BaTiO3 (Amm2), O vacancy, site 4e at 0.5 0.24 0.27
functional: r2SCAN with HSE06 band edges
remark: further charges may be stable; By its imaginary polar vibration the perfect crystal would distort at 0 K, and these numbers are for the undistorted form
number of unpaired electrons (q = +2): 0.00
number of unpaired electrons (q = +1): 1

beta-AgVO$_3$ (Cm), Va$_\text{V}$, 2a (0.87, 0, 0.3)
functional: r2SCAN with HSE06 band edges
remark: further charges may be stable
number of unpaired electrons (q = -1): 2
number of unpaired electrons (q = -2): 1
number of unpaired electrons (q = -4): 1
number of unpaired electrons (q = -5): 0.00